Computed values

Ta₅MnRu₄ (space group P4/mmm) by r²SCAN => manganese electric field gradient (Vzz) 0.66 ×10²¹ V/m², ηQ(Mn) 0.00, Mn quadrupolar coupling constant CQ (absolute value) 5.27 MHz, highest-frequency Mn NQR line 1.58 MHz
Mn2RhIr9 (space group P4/mmm) by r²SCAN => manganese electric field gradient (Vzz) -0.91 ×10²¹ V/m², ηQ(Mn) 0.00, Mn quadrupolar coupling constant CQ (absolute value) 7.27 MHz, highest-frequency Mn NQR line 2.18 MHz, rhodium electric field gradient (Vzz) 0.81 ×10²¹ V/m², ηQ(Rh) 0.00